Calculations on NbZr (space group Pmmn, orthorhombic) with r²SCAN yield a colour CIELAB (L*) of 80, a colour CIELAB (a*) of 2, a colour CIELAB (b*) of 2 and a colour CIELAB (C*) of 3.